In2NSb (space group P3m1) by DFT-PBE → cell volume 99.65 Å³, number of formula units Z 1